| compound | space group | theory | remark | total magnetic moment [μB/formula unit] |
|---|---|---|---|---|
| L12 Ni3Pd | Pm-3m | DFT (LDA) | - | 2.21 |
| UThC$_{2}$ | R-3m | DFT-r2SCAN | the magnetic order is undecided | 0.00 |
| Mg4ZnS5 | I-4 | DFT-r2SCAN | - | 0.00 |
| SnGaCuGeAs$_{4}$ | I-4 | DFT-r2SCAN | - | 0.00 |
| UY$_{2}$O$_{5}$ | R-3m | DFT-r2SCAN | - | 2.0 |
| LuCuAs2 | P4/nmm | DFT-r2SCAN | - | 0.00 |
| Cr2S3 | R-3c | DFT-r2SCAN | - | 6.0 |
| PdCaAs$_{2}$ | Cmcm | r²SCAN+rVV10 | - | 0.00 |
| HgNaO | I4/mmm | r²SCAN+rVV10 | - | 0.00 |
| OsNbLi$_{2}$O$_{6}$ | R-3 | DFT-PBEsol | other calculations of this phase find no net moment | 1.82 |
| CuPb$_{5}$F$_{12}$ | Amm2 | DFT-r2SCAN | - | 0.00 |
| MoK$_{2}$OF$_{5}$ | I4mm | r²SCAN+D3(BJ)-ATM | another spin order may be lower | 1.00 |